compound; symmetry; method; electronic mean free path ℓ at room temperature from r²SCAN, with any spin–orbit coupling correction included [nm]; phonon-limited electrical resistivity at room temperature [micro-ohm cm]; r2SCAN resistivity of a square wire of width 8 nm at room temperature, including any spin-orbit correction [micro-ohm cm]; Drude momentum relaxation time of electrons at room temperature in r2SCAN, with any spin-orbit coupling correction included [fs]; resistivity anisotropy ρ_max/ρ_min (r2SCAN, with any spin-orbit correction); phonon-limited resistivity at room temperature along the most conductive direction (r2SCAN, with any spin-orbit correction) [micro-ohm cm]
ScHf₃N; Pmn2₁; the Boltzmann equation for a metal (on r2SCAN's electron-phonon coupling, with PBEsol's spin-orbit correction); 2.5; 126.21; 107.4; 11.9; 2.24; 88.40